DFT results

triclinic VSc2Li3O6 in P-1 / r²SCAN+U shifted to the HSE06 gap / refractive index at 589 nm for light polarized at 32° to b: 1.88 / refractive index n at 31° from [100] (λ = 589 nm): 2.01 / refractive index at 589 nm for light polarized at 59° to b: 2.04
triclinic PdO2F5 in P1, P = 1.5 GPa / rMS-RPBEl (remark: doubtful) / real part of the complex refractive index at 589 nm: 1.764 / imaginary refractive index (589 nm): 0.763
rhombohedral GdGePO in R-3m / r²SCAN+rVV10 shifted to the HSE06 gap / ordinary refractive index at 589 nm: 3.88 / refractive index along the c axis at 589 nm: 3.31
monoclinic Cu2Fr2F7 in C2/m / r²SCAN shifted to the HSE06 gap / n(589 nm) for E ⊥ bc: 0.33 / refractive index along the c axis at 589 nm: 1.59 / refractive index along the b axis at 589 nm: 1.89
monoclinic K2GeSe4 in P21/c / r²SCAN+rVV10 shifted to the HSE06 gap / refractive index n at 15° from [100] (λ = 589 nm): 2.31 / refractive index at 589 nm at 30° to the c axis: 2.51 / refractive index along the b axis at 589 nm: 2.52
tetragonal TaIrMgO6 in P42nm / r²SCAN shifted to the HSE06 gap / ordinary refractive index at 589 nm: 3.35 / refractive index along the c axis at 589 nm: 3.33
triclinic H3OAsF6 in P-1 / r²SCAN+rVV10 shifted to the HSE06 gap / refractive index n at 41° from [100] (λ = 589 nm): 1.42 / refractive index at 589 nm for light polarized at 38° to b: 1.45 / refractive index n at 49° from [100] (λ = 589 nm): 1.45
monoclinic YTaO4 (yttrium tantalate) in P21/c / r²SCAN shifted to the HSE06 gap / refractive index at 589 nm at 34° to the c axis: 2.08 / refractive index along the b axis at 589 nm: 2.12 / refractive index n at 42° from [100] (λ = 589 nm): 2.14
monoclinic PbTl2GeS4 in P21/c / r²SCAN shifted to the HSE06 gap+SOC / refractive index at 589 nm at 32° to the c axis: 3.22 / refractive index along the b axis at 589 nm: 3.26 / refractive index n at 28° from [100] (λ = 589 nm): 3.26
triclinic TaP4S6Cl5 in P-1 / r²SCAN+rVV10 shifted to the HSE06 gap / refractive index n at 9° from [100] (λ = 589 nm): 2.28 / refractive index at 589 nm at 15° to the c axis: 2.34 / index of refraction at 589 nm for light polarized almost perpendicular to the ac-plane: 2.53
monoclinic Ga2SrBa2As4 in C2/m / r²SCAN+rVV10 shifted to the HSE06 gap / refractive index at 589 nm at 8° to the c axis: 3.54 / refractive index along the b axis at 589 nm: 3.69 / refractive index n for 589 nm light polarised nearly normal to the b–c plane: 3.85
BaAg2SiS4 in I222 / r²SCAN shifted to the HSE06 gap / index of refraction along a at a wavelength of 589 nm: 2.53 / refractive index along the b axis at 589 nm: 2.52 / refractive index along the c axis at 589 nm: 2.39